Calculated properties

r2SCAN + spin-orbit coupling predicts that LiS$_2$ [#14] has a r2SCAN band gap with spin-orbit coupling of 2.03 eV. r2SCAN + spin-orbit coupling predicts that Sc$_2$O$_2$(SeO$_3$) [#14] has a r2SCAN band gap with spin-orbit coupling of 4.68 eV.